Simulation summary

monoclinic ordered VI0.5Br2.5 (Cm) was studied in r2SCAN+U, where its average volume per atom equals 30.9 Å³ per atom.

Within GGA-PBE, tetragonal EuRu4B4 (P42/nmc) is found to have an average volume per atom of 11.9 Å³ per atom.